DFT results

We ran strained cells' stresses (r2SCAN) on Na2GaAlSn4 (P21) (temperature: 900, bands: hse06, carriers: electrons, doping: 19) and found that its longitudinal elastic constant cl (input to AMSET) is 76 GPa.
When CuBSeS (Cc, monoclinic) is calculated with strained cells' stresses (r2SCAN), the longitudinal elastic constant cl (input to AMSET) is 190 GPa.
We ran strained cells' stresses (r2SCAN+rVV10) on La2GaN3 (C2/c) and found that its longitudinal elastic constant cl (input to AMSET) is 227 GPa.
When Cd2GeSiP4 (I-4, tetragonal) (temperature: 900, bands: hse06, carriers: holes, doping: 19) is calculated with strained cells' stresses (r2SCAN), the longitudinal elastic constant cl (input to AMSET) is 132 GPa.
When Ba2SiSb2As2 (Fdd2, orthorhombic) (temperature: 300, bands: hse06, carriers: electrons, doping: 19) is calculated with strained cells' stresses (r2SCAN), the longitudinal elastic constant cl (input to AMSET) is 63 GPa.
When CaZrN2 (calcium zirconium nitride) (R-3m, rhombohedral) is calculated with strained cells' stresses (r2SCAN), the longitudinal elastic constant cl (input to AMSET) is 353 GPa.
We ran strained cells' stresses (r2SCAN) on Mg3CdO4 (Pmn21) and found that its longitudinal elastic constant cl (input to AMSET) is 176 GPa.
We ran strained cells' stresses (r2SCAN) on Y2Se2S (Immm, orthorhombic) and found that its longitudinal elastic constant cl (input to AMSET) is 86 GPa.
We ran strained cells' stresses (r2SCAN+rVV10) on ScSiTe3 (R-3, rhombohedral) (temperature: 900, bands: hse06, carriers: electrons, doping: 19) and found that its longitudinal elastic constant cl (input to AMSET) is 50 GPa.
We ran strained cells' stresses (r2SCAN+rVV10) on Rb2In6As4Se (Fmm2, orthorhombic) (temperature: 600, bands: hse06, carriers: holes, doping: 19) and found that its longitudinal elastic constant cl (input to AMSET) is 63 GPa.
We ran strained cells' stresses (r2SCAN+rVV10) on PtS2 (P-3m1) and found that its longitudinal elastic constant cl (input to AMSET) is 97 GPa.
When InAlP2 (indium aluminum phosphide) (I-42d, tetragonal) (temperature: 300, bands: hse06, carriers: holes, doping: 19) is calculated with strained cells' stresses (r2SCAN+rVV10), the longitudinal elastic constant cl (input to AMSET) is 137 GPa.